Computed values

Formula & Space group & Method & Volume of the unit cell (20 atoms) [Å³] & Volume per atom [Å³] \\
\hline
Ba$_2$SrRuO$_6$ & I4/m & r²SCAN & 311.2 & 15.56 \\